Computed values

Crystal, Space group, Functional, Result
orthorhombic RbLuCuS3 (rubidium lutetium copper sulfide), #63, DFT-r2SCAN, energy above hull 39 meV/atom; cohesive energy 4.43 eV/atom; states at Fermi level 0.55 per eV per atom; unenhanced Sommerfeld coefficient 7.68 mJ/(mol K²); density 4.81 g/cm³
tetragonal intermetallic MnRuAl2, #123, DFT-r2SCAN, energy above hull 8 meV/atom; cohesive energy 4.75 eV/atom; states at Fermi level 0.23 per eV per atom; unenhanced Sommerfeld coefficient 2.20 mJ/(mol K²); density 6.38 g/cm³
Hf6GaBi2, P-62m, DFT-r2SCAN, energy above hull 0.0 meV/atom; cohesive energy 5.40 eV/atom; states at Fermi level 0.29 per eV per atom; unenhanced Sommerfeld coefficient 6.12 mJ/(mol K²); density 13.1 g/cm³; formation energy with spin-orbit coupling -0.316 eV/atom
Nb5VRu6, Immm, DFT-r2SCAN, energy above hull 2 meV/atom; cohesive energy 6.53 eV/atom; states at Fermi level 0.62 per eV per atom; unenhanced Sommerfeld coefficient 17.4 mJ/(mol K²); density 10.12 g/cm³